First-principles data

## α-W(110)/cubic BAs(110)
r2SCAN+rVV10 results
remark: this method failed a lab check: work of separation
ideal work of separation (W_sep): 3.20 J/m2

## tetragonal Ni3P(110)/cubic LaS(100)
r2SCAN+rVV10 results
ideal work of separation (W_sep): 2.01 J/m2
shortest interatomic distance across the interface: 2.29 Å
Φ(Ni3P) − Φ(LaS): 2.84 eV